Zr₂MoRh in Fm3̄m by r²SCAN → unit cell volume 285.9 Å³, number of formula units Z 4
MnFeBi in P6̄2m by PET-OMat-S (machine-learned potential) → volume of the unit cell (Z = 3) 161.1 Å³
V₈Cr in I4/mmm by SevenNet-l3i5 (machine-learned potential) → cell volume (18 atoms) 237.0 Å³
InGaN₂ in I4̄2d by LDA → unit-cell volume (16 atoms) 209.5 Å³